Computed values

r2SCAN, intrinsic part, bands filled at 300 K gives hexagonal ScSe (space group No. 194) an unconventional spin Hall conductivity (r²SCAN, spin polarisation along the spin flow) of 6 ħ/e S/cm and a spin Hall conductivity σSH from the r2SCAN meta-GGA of -25 ħ/e S/cm.